First-principles data

formula  space group  case  method  remark  result
rhombohedral PbSiCSn  R3m  -  PET-OMat-S (machine-learned potential)  -  wavenumber of the lowest-lying optical phonon at the Brillouin zone centre (negative if imaginary) 21.33 1/cm
tetragonal Sr<sub>4</sub>SbPO  I4mm  -  r²SCAN+rVV10  -  convex hull distance ΔE<sub>hull</sub> 2 meV/atom; cohesion energy 4.25 eV/atom; crystal density 4.33 g cm⁻³; ΔE<sub>f</sub> with SOC -1.825 eV/atom
rhombohedral In<sub>3</sub>Se  R-3m  -  r²SCAN+rVV10  -  ρλ along the worst axis 15.3 ×10⁻¹⁶ Ω m²
Ca3AlN3  Cmce  -  r2SCAN  -  E(VB) − E(VB−1) 0.15 eV
rhombohedral Sr<sub>2</sub>Pd<sub>3</sub>Ag  R-3m  -  r2SCAN  -  bulk modulus B<sub>0</sub> 81 GPa
monoclinic VWP<sub>4</sub>  Cm  -  r2SCAN  -  mean Bader atomic volume of vanadium 8.8 Å³; mean Bader atomic volume of tungsten 13.0 Å³; mean Bader atomic volume of phosphorus 15.9 Å³
trigonal GaAlNAs  P3m1  -  SevenNet-l3i5 (machine-learned potential)  -  formation enthalpy -0.36 eV/atom
rhombohedral Sc<sub>4</sub>PtAgAu<sub>2</sub>  R-3m  -  r2SCAN  -  partial DOS of Sc 3d states at E<sub>F</sub> per eV and Sc atom 0.76; partial DOS of Pt 5d states at E<sub>F</sub> per eV and Pt atom 0.17; partial DOS of Ag 4d states at E<sub>F</sub> per eV and Ag atom 0.066; partial DOS of Au 5d states at E<sub>F</sub> per eV and Au atom 0.096
PoCl  C2/m  -  LDA  doubtful: it relaxed to a cell whose proportions differ from the given one's by over 8%  wavenumber of the lowest-lying optical phonon at the Brillouin zone centre (negative if imaginary) 36.06 1/cm
tetragonal Cs<sub>2</sub>AcPu<sub>2</sub>O<sub>7</sub>  I4/mmm  -  r²SCAN+U  -  number of electrons in occupied 6d states per Pu atom 1.5; occupied Pu 6d band centre relative to the VBM -3.85 eV; number of electrons in occupied 5f states per Pu atom 4.7; occupied Pu 5f band centre relative to the VBM -1.84 eV; number of electrons in occupied 2p states per O atom 4.7; occupied O 2p band centre relative to the VBM -2.94 eV
rhombohedral BiY<sub>2</sub>FeO<sub>6</sub>  R3  -  G0W0+BSE  not the ground state  lowest direct exciton binding energy 0.561 eV; spectral position of the lowest-energy bright exciton 3.680 eV; RI at 589 nm (incl. excitons) 2.218
monoclinic SrCa<sub>3</sub>Sn<sub>4</sub>O<sub>12</sub>  Pm  -  r2SCAN  -  wavenumber of the most intense Raman band 340 1/cm; percent of the area under the Raman spectrum due to the strongest band 32; absolute Raman scattering efficiency of the strongest line 54 ×10⁻⁹ per cm per sr; total Raman efficiency S<sub>tot</sub> 170 ×10⁻⁹ per cm per sr; Tr(ε<sub>∞</sub>)/3 3.95
monoclinic GeV<sub>3</sub>O<sub>9</sub>  Cc  -  HSE06  -  calculated bandgap energy 1.86 eV
rhombohedral Mg<sub>3</sub>In<sub>2</sub>Se<sub>6</sub> (11-20) surface  R3  terminated by Se (out of MgSe) over Mg<sub>2</sub>Se (out of Mg<sub>2</sub>Se<sub>2</sub>) and In<sub>2</sub>Se<sub>3</sub>, from the bulk band edges  r²SCAN+rVV10  -  surface electron affinity (EA) 4.49 eV
Cu3Ti-type Cu<sub>3</sub>Sn  -  -  PBEsol with spin–orbit coupling  -  phonon energy at which the cumulative resistivity at 77 K reaches 50% of its total 12 meV
orthorhombic MnCo<sub>2</sub>Al<sub>3</sub>  Cmmm  -  HISS  not the ground state  calculated bandgap energy 0.00 eV